## Se<sub>8</sub>S (No. 13)
r2SCAN+rVV10 results
cell volume (Z = 2): 499.0 Å³
volume per atom: 27.72 Å³

## Ca<sub>3</sub>Fe<sub>2</sub>O<sub>5</sub> (No. 71)
HSE06 results
cell volume: 256.7 Å³
number of atoms in the cell: 20